Simulation summary

RbCrO2 (R-3m, rhombohedral)
functional: DFT-r2SCAN
magnetic moment: 0.00 μB per formula unit

Cs2HfTe3 (Ima2, orthorhombic)
functional: DFT-PBE
magnetic moment: 0.00 μB per formula unit

IrSiSb (Pmn21, orthorhombic)
functional: DFT-r2SCAN
magnetic moment: 0.00 μB per formula unit

RbMoPO5Cl (P4/nmm)
functional: DFT-HSE06
remark: other calculations of this phase find no net moment
magnetic moment: 1.00 μB per formula unit

GeSbO3(AsO4) (P21)
functional: r2SCAN+rVV10
magnetic moment: 0.00 μB per formula unit

CrMnSb2 (Pnnm)
functional: DFT-PBEsol
remark: another spin order may be lower
magnetic moment: 5.37 μB per formula unit

HfGeSe3 (R3m, rhombohedral)
functional: r2SCAN+D4
magnetic moment: 0.00 μB per formula unit

BiPdO2Br (Cmcm, orthorhombic)
functional: r2SCANh
magnetic moment: 0.00 μB per formula unit

Rb2AgLuF6 (P21/c, monoclinic)
functional: DFT-HSE06
magnetic moment: 0.00 μB per formula unit

MgHf(BO3)2 (R-3)
functional: r2SCAN+rVV10
magnetic moment: 0.00 μB per formula unit

MnAg7AuCu2 (Cm, monoclinic)
functional: HISS
remark: another spin order may be lower
magnetic moment: 4.62 μB per formula unit

Na2Cr2MnO7 (P-421m, tetragonal)
functional: DFT-r2SCAN
remark: another spin order may be lower
magnetic moment: 7.00 μB per formula unit